Calculated properties

fluorite-type NiSi2
functional: LDA
volume of the conventional unit cell (Z = 4): 153.2 Å³
volume per atom: 12.77 Å³

Cd2TeS (P3m1)
functional: HSE06+D3
volume of the conventional unit cell: 115.1 Å³
number of atoms in the cell: 4

AuLa3N3 (P4/mmm)
functional: PBEsol
volume of the conventional unit cell: 125.4 Å³
number of formula units Z: 1
volume per atom: 17.92 Å³

TaGaO4 (I4_1/amd)
functional: PBE
volume of the conventional unit cell: 272.8 Å³
number of atoms in the cell: 24
volume per atom: 11.37 Å³

Al2Te2S3 (C2/m)
functional: r2SCAN+D3(BJ)
volume of the conventional unit cell: 360.3 Å³
number of atoms in the cell: 14
volume per atom: 25.74 Å³

half-Heusler AlLiSi
functional: HSE06
volume of the conventional unit cell (12 atoms): 206.2 Å³

NbLiSe3 (C2/c)
functional: PET-MAD-S 1.6 (machine-learned potential)
volume of the conventional unit cell (20 atoms): 438.3 Å³

MoIr (Cmmm)
functional: MACE-MPA-0 (machine-learned potential)
volume of the conventional unit cell (Z = 4): 121.3 Å³
volume per atom: 15.16 Å³

Mn2CoAl (F-43m)
functional: r²SCAN
volume of the conventional unit cell (Z = 4): 206.1 Å³

wurtzite HgSe
functional: OFR2
volume of the conventional unit cell (Z = 2): 116.6 Å³

CdMg2GeO4 (Cm)
functional: rev-vdW-DF2
volume of the conventional unit cell (Z = 2): 204.0 Å³

W2O3Cl4 (C2/m)
functional: r2SCAN+rVV10
volume of the conventional unit cell: 358.9 Å³
number of atoms in the cell: 18

TaS2 (R-3m)
functional: r2SCAN+rVV10
volume of the conventional unit cell (hexagonal axes, 9 atoms): 178.6 Å³

pyrochlore V2Lu2O7
functional: HSE06
volume of the conventional unit cell: 968.0 Å³
number of formula units Z: 8

Mn2Rh3Ge (P-3m1)
functional: PBEsol
volume of the conventional unit cell: 80.75 Å³
number of formula units Z: 1

Sc4Mg5 (I4/mmm)
functional: MACE-MPA-0 (machine-learned potential)
volume of the conventional unit cell: 427.6 Å³
number of formula units Z: 2
volume per atom: 23.76 Å³

SrGe2Se3 (Immm)
functional: PBEsol
volume of the conventional unit cell: 294.9 Å³
number of atoms in the cell: 12
volume per atom: 24.57 Å³

HfTiZr2N (Pmmm)
functional: HSE06
volume of the conventional unit cell (Z = 1): 86.95 Å³

CaMgTi2O6 (R3)
functional: PBE0
volume of the conventional unit cell (hexagonal axes): 325.2 Å³
number of atoms in the cell: 30

GaCo2Nb2Sb (I-42d)
functional: r²SCAN
volume of the conventional unit cell: 392.6 Å³
number of formula units Z: 4

FeP3O9 (P-1)
functional: r2SCAN+U
volume of the conventional unit cell (26 atoms): 316.9 Å³
volume per atom: 12.19 Å³

WNb (R-3m)
functional: PBEsol
volume of the conventional unit cell (hexagonal axes): 101.9 Å³
number of formula units Z: 3

SnGa4O8 (C2/m)
functional: HSE06
volume of the conventional unit cell (26 atoms): 300.6 Å³

TiNb5N6 (R32)
functional: PBEsol
volume of the conventional unit cell (hexagonal axes, Z = 3): 368.7 Å³

Li4HI3 (Pm-3m)
functional: PBEsol
volume of the conventional unit cell: 185.5 Å³
number of formula units Z: 1

Ti2ZrHfO8 (Pm)
functional: SevenNet-l3i5 (machine-learned potential)
volume of the conventional unit cell: 142.8 Å³
number of formula units Z: 1

Ni2Pt3Ba (P6/mmm)
functional: MACE-MPA-0 (machine-learned potential)
volume of the conventional unit cell: 108.2 Å³
number of atoms in the cell: 6
volume per atom: 18.04 Å³

Hg4SSe2Te (Pm)
functional: PET-OMat-S (machine-learned potential)
volume of the conventional unit cell: 250.6 Å³
number of atoms in the cell: 8

SnMgF6 (R-3)
functional: PET-MAD-S 1.6 (machine-learned potential)
volume of the conventional unit cell (hexagonal axes): 317.5 Å³
number of atoms in the cell: 24

TaMoN (P3m1)
functional: SevenNet-l3i5 (machine-learned potential)
volume of the conventional unit cell (Z = 1): 38.32 Å³

Na2CdSe2 (C2/m)
functional: HSE06
volume of the conventional unit cell (Z = 4): 533.0 Å³

CrBi2Tl3S6 (C2/m)
functional: r2SCAN+rVV10
volume of the conventional unit cell: 589.0 Å³
number of formula units Z: 2